Simulation summary

| formula | symmetry | system | method | remark | result |
|---|---|---|---|---|---|
| AgBSe2 | I-42d | (110) slab, terminated by Se over AgB | r2SCAN | - | empty surface states below conduction bottom 0.37 eV; tensile surface stress averaged over directions 1.4 N/m |
| 1L-Bi2Se3 supported on TiC(100) | - | - | r2SCAN+rVV10 with HSE06 band edges | this method failed a lab check: a barrier's change between two contacts, against spectra | hole barrier 1.635 eV |
| Rb3SbTe4 | R3c | - | r2SCAN+rVV10 | - | magnetic moment 0.00 μB/atom |
| Ga2AlCrO6 | R3 | - | r2SCAN+U | - | volume 9.4 Å³/atom |